compound; symmetry; system; theory; remark; result
monoclinic TiZrTa₂Si₄; Pm, monoclinic; lattice fixed to that of Hf₂ZrTiSi₄; PBEsol; -; density of states N(E) averaged over approximately E_F ± 0.2 eV 0.516 states/eV per atom
La4SiSbSe2; P2/m; -; r2SCAN+rVV10; -; "unscreened plasma energy of the conduction electrons 3.16 eV; minimum unscreened plasma energy over polarizations 3.10 eV; first (lowest) plasmon energy 0.84 eV; width of the transparency window above the plasmon 0.00 eV; solar energy absorption of an opaque layer 66 %; light transmittance τ_v of a 10 nm layer 50 %"
monoclinic TiSn₂Se₄Te₂; C2/m, monoclinic; -; optB86b-vdW; doubtful: it includes the strain energy of another functional's geometry; E_form -0.49 eV/atom
monoclinic PuNa₅O₄; C2/m, monoclinic; -; r2SCAN; -; "DOS effective mass m_d* of the conduction band 0.81 m0; effective conduction band density of states (300 K) 1.8e+19 cm⁻³; energy offset of the next same-spin conduction band 0.58 eV; hole effective mass m_h* 1.5 m0; m_dh* 1.7 m0; 300 K effective density of valence-band states N_V 5.6e+19 cm⁻³"
orthorhombic NiNbSe₅; Cmcm, orthorhombic; -; r2SCAN+rVV10; -; "400–700 nm absorption cross section per volume of a sphere in water in the small-particle limit 17 μm²/μm³; 700–1350 nm absorption cross section per volume of a sphere in water in the small-particle limit 5.4 μm²/μm³"
rhombohedral Re₂CrSr₄O₁₂; R3̄m, rhombohedral; -; r2SCAN+U; -; "intraband plasma frequency 1.21 eV; rms band velocity at the Fermi level 1.91 ×10⁵ m/s; product of resistivity and mean free path 67.4 ×10⁻¹⁶ Ω m²; ω_p,min 0.83 eV; maximum plasma frequency 1.36 eV; resistivity scaling figure of merit ρλ for the best axis 55.0 ×10⁻¹⁶ Ω m²"
tetragonal Ga₂Pt₅Sc; I4/mmm, tetragonal; -; PBEsol; -; E_form -0.84 eV/atom
tetragonal Au₃Pd₁₂Nb; P4/mmm, tetragonal; -; r2SCAN; -; "Nb 4d orbital occupancy per atom 3.9; normalized first moment of the occupied Nb 4d projected density of states about E_F -3.33 eV; Pd 4d orbital occupancy per atom 9.3; normalized first moment of the occupied Pd 4d projected density of states about E_F -2.55 eV; Au 5d orbital occupancy per atom 9.7; normalized first moment of the occupied Au 5d projected density of states about E_F -3.97 eV"
monoclinic Pd₂Sr₃O₆; C2/c, monoclinic; at 600 kelvin; r2SCAN; -; "frequency below which phonons contribute 50% of κ_L in 100 nm grains 69 1/cm; frequency below which phonons contribute 90% of κ_L in 100 nm grains 190 1/cm"
P(010)/TeO₂(101) interface; -; -; r2SCAN+rVV10; -; "ideal work of separation (W_sep) 0.33 J/m2; shortest interatomic distance across the interface 3.06 angstrom; interface dipole barrier 0.06 eV"
SrRhF5; P21/c; -; r2SCAN+SOC; -; r²SCAN energy gap with spin-orbit interaction 1.89 eV
rhombohedral Lu₂SrK₇B₁₅O₃₀; R32, rhombohedral; -; r2SCAN; -; "electron eff. mass (ab plane) 0.64 m0; m_e* along c 0.62 m0"
monoclinic Np₂PaS₃; C2/m, monoclinic; -; r2SCAN; -; site-resolved magnetic moment (Pa) -0.49 μ_B
Heusler LiNi2Ge; Fm-3m; -; r2SCAN; -; high-energy cut-off of the phonon spectrum 58 meV
CeSiI; P-3m1; -; r2SCAN+rVV10; -; "nearest-neighbour spacing d(Si–Si) 2.40 angstrom; first-neighbor distance r(Ce–Si) 3.08 angstrom; first-neighbor distance r(Ce–I) 3.23 angstrom"
rhombohedral As₄Te₃; R3̄m, rhombohedral; -; rev-vdW-DF2; -; calculated energy band gap 0.00 eV
NiPd2CuSn4; C2/m; +2.4% uniaxial strain along [001]; PBEsol; -; "density of states N(E) averaged over approximately E_F ± 0.2 eV 0.468 states/eV per atom; strain energy per atom 2.103 meV atom⁻¹; uniaxial tensile stress (negative in compression) 1.449 GPa"
hexagonal InBa₃Cl₃F₆; P6₃/m, hexagonal; -; r2SCAN; -; "average partial charge on barium by Bader partitioning 1.69 e; average partial charge on indium by Bader partitioning 2.17 e; average partial charge on chlorine by Bader partitioning -0.80 e; average partial charge on fluorine by Bader partitioning -0.81 e"
cubic Y₃KF₁₀; -; Y self-interstitial; r2SCAN with HSE06 band edges; -; "ε(3+/2+) − E_v 6.47 eV; E_c − ε(3+/2+) 2.69 eV; ε(2+/+) − E_v 6.95 eV; E_c − ε(2+/+) 2.21 eV; ε(+/0) − E_v 8.21 eV; E_c − ε(+/0) 0.96 eV"
orthorhombic HgCs₂BrCl₃; Immm, orthorhombic; -; r2SCAN+rVV10; -; "Cs-site V_zz -2.11 ×10²¹ V/m²; η_Q(Cs) 0.21; modulus of the cesium nuclear quadrupole coupling e²Qq/h 0.175 MHz; highest ν_NQR(Cs) 0.037 MHz; Br-site V_zz 31.7 ×10²¹ V/m²; η_Q(Br) 0.07"
P63/mmc Cr2AlC(0001) on Fm-3m ZrO2(111); -; -; r2SCAN+rVV10; this method failed a lab check: work of separation; ideal work of separation (W_sep) 2.20 J/m2
monoclinic C₁₆H₁₆Cl₂O₂Sn; Cc, monoclinic; -; r2SCAN+rVV10; -; "shear elastic modulus 3.7 GPa; Young's modulus E 10.1 GPa; Poisson's ratio 0.36; calculated density 1.75 g/cm³; bulk modulus (K) 11.7 GPa; universal anisotropy factor A_U 1.1"
sulvanite-type copper tantalum selenide; P4̄3m, cubic; -; r2SCAN; -; "Cu-site V_zz -1.47 ×10²¹ V/m²; η_Q(Cu) 0.00; modulus of the copper nuclear quadrupole coupling e²Qq/h 7.84 MHz; highest ν_NQR(Cu) 3.92 MHz; Ta-site V_zz 0.00 ×10²¹ V/m²; Se-site V_zz -7.64 ×10²¹ V/m²"
orthorhombic AgY₄S₂; Cmcm, orthorhombic; -; r2SCAN; -; volume 24.5 Å³/atom